r2SCAN+U run on Ba2InPuO6 (I4/m, tetragonal) finished: net magnetization = 0.00 μB/atom
r2SCAN+rVV10 run on Ni4Co2PdSe12 (C2/m) finished: net magnetization = 0.00 μB/atom
r2SCAN+rVV10 run on YIn2PuSe4 (P2/m) finished: net magnetization = 0.00 μB/atom
r2SCAN run on PuFeAl2 (Cmcm) finished: net magnetization = 0.98 μB/atom
LAK run on MnGaAl2 (I4/mmm, tetragonal) finished: net magnetization = 0.68 μB/atom
r2SCAN+rVV10 run on KTl2RuBr8 (P2/m) finished: net magnetization = 0.00 μB/atom
r2SCAN run on Ca2IrO4 (Cmmm, orthorhombic) finished: net magnetization = 0.00 μB/atom
HSE06 run on Cs2RuCl6 (Fm-3m, cubic), (110) slab, 14.3 Å thick film finished: net magnetization = 0.22 μB/atom